Computed values

Within r2SCAN, Mn2PdPt9 (P4/mmm, No. 123) is found to have a plasma energy ħω_p of 4.14 eV, a √⟨v_F²⟩ of 3.50 ×10⁵ m/s, a product of electrical resistivity ρ and carrier mean free path λ of 11.0 ×10⁻¹⁶ Ω m², a lowest plasma frequency ωp of 3.30 eV, a largest principal plasma frequency of 4.50 eV and a ρλ product along the best axis of 9.57 ×10⁻¹⁶ Ω m².